Simulation summary

Q: What does DFT-r2SCAN give for La2SiO4Te (Pbcm)?
A: The isochoric specific heat at 298 K is 0.311 J/(g K).

Q: What does DFT-r2SCAN give for rhombohedral NdOF?
A: The isochoric specific heat at 298 K is 0.354 J/(g K).

Q: What does DFT-r2SCAN give for Zn2GaPN4 (I-4)?
A: The isochoric specific heat at 298 K is 0.461 J/(g K).

Q: What does DFT-r2SCAN give for the platinum indium fluoride PtInF6 (P-1)?
A: The isochoric specific heat at 298 K is 0.398 J/(g K).

Q: What does DFT-r2SCAN give for the strontium zinc palladium fluoride SrZnPdF6 (P312)?
A: The isochoric specific heat at 298 K is 0.532 J/(g K).

Q: What does r²SCAN+rVV10 give for K2CaMgSb2 (P-4m2)?
A: The isochoric specific heat at 298 K is 0.374 J/(g K).

Q: What does r²SCAN+U give for Mn3O2F4 (P4_2/mnm)?
A: The isochoric specific heat at 298 K is 0.670 J/(g K).

Task: estimate the r²SCAN+rVV10 result for La3AuGeSe7 (P6_3).
Answer: isochoric specific heat at 298 K 0.232 J/(g K)